{"compound": "Cu2Zn4Al", "space_group": "Cmmm", "method": "r²SCAN", "real part of the dielectric function at 633 nm": -20, "imaginary part of the relative permittivity at 633 nm": 34}
{"compound": "PtLi2Si3", "space_group": "P63/mmc", "method": "r²SCAN", "real part of the dielectric function at 633 nm": 13, "imaginary part of the relative permittivity at 633 nm": 28}
{"compound": "Ga2ZnPdIr2Zr3", "space_group": "Amm2", "method": "r²SCAN", "real part of the dielectric function at 633 nm": 9.2, "imaginary part of the relative permittivity at 633 nm": 23}
{"compound": "In8Cu4Y", "space_group": "I4/mmm", "method": "r²SCAN", "real part of the dielectric function at 633 nm": -25, "imaginary part of the relative permittivity at 633 nm": 35}
{"compound": "AgPtPdSb", "space_group": "F-43m", "method": "r²SCAN", "real part of the dielectric function at 633 nm": 3.0, "imaginary part of the relative permittivity at 633 nm": 8.1}
{"compound": "Be2PtZr2", "space_group": "P4/mbm", "method": "r²SCAN", "real part of the dielectric function at 633 nm": 3.3, "imaginary part of the relative permittivity at 633 nm": 22}
{"compound": "AlLa2", "space_group": "Pnma", "method": "r²SCAN", "real part of the dielectric function at 633 nm": -5.5, "imaginary part of the relative permittivity at 633 nm": 27}
{"compound": "NbPd4In", "space_group": "C2/m", "method": "r²SCAN", "real part of the dielectric function at 633 nm": 2.1, "imaginary part of the relative permittivity at 633 nm": 25}
{"compound": "In4CuPt", "space_group": "P4/mmm", "method": "r²SCAN", "real part of the dielectric function at 633 nm": -8.0, "imaginary part of the relative permittivity at 633 nm": 15}
{"compound": "Al4Ga3Ti2", "space_group": "C2/m", "method": "r²SCAN", "real part of the dielectric function at 633 nm": 11, "imaginary part of the relative permittivity at 633 nm": 37}
{"compound": "Zn6BaGe2", "space_group": "P4/mmm", "method": "r²SCAN", "real part of the dielectric function at 633 nm": 2.9, "imaginary part of the relative permittivity at 633 nm": 29}
{"compound": "Lu3As2Se", "space_group": "P-3m1", "method": "r²SCAN", "real part of the dielectric function at 633 nm": 7.8, "imaginary part of the relative permittivity at 633 nm": 2.5}
{"compound": "RhMg2Si", "space_group": "P63/mmc", "method": "r²SCAN", "real part of the dielectric function at 633 nm": 2.3, "imaginary part of the relative permittivity at 633 nm": 14}
{"compound": "BaIr12B6", "space_group": "R-3m", "method": "r²SCAN", "real part of the dielectric function at 633 nm": 2.1, "imaginary part of the relative permittivity at 633 nm": 25}
{"compound": "AlCuPdSc", "space_group": "F-43m", "method": "r²SCAN", "real part of the dielectric function at 633 nm": -8.7, "imaginary part of the relative permittivity at 633 nm": 8.2}
{"compound": "PtV2C", "space_group": "R-3m", "method": "r²SCAN", "real part of the dielectric function at 633 nm": -7.8, "imaginary part of the relative permittivity at 633 nm": 30}